Simulation summary

1. Y2Ni2Cu15 in C2/m: r²SCAN net moment 0.00 μB/formula unit
2. LuCoC in P4_2/mmc: r²SCAN net moment 0.00 μB/formula unit
3. Ta2N in P4_2/mnm: r²SCAN net moment 0.00 μB/formula unit
4. AgCuV2O4 in P-6m2: GGA-PBEsol (remark: another spin order may be lower) net moment 0.84 μB/formula unit
5. Zr3Co2Au in P4/mmm: r²SCAN (remark: other calculations of this phase find no net moment) net moment 2.44 μB/formula unit
6. Hg2ZnSe3 in Cc: r²SCAN+rVV10 net moment 0.00 μB/formula unit
7. Nb15MoB16 in Cmm2: r²SCAN net moment 0.00 μB/formula unit
8. Ca5Pt2As in I4/mcm: r²SCAN net moment 0.00 μB/formula unit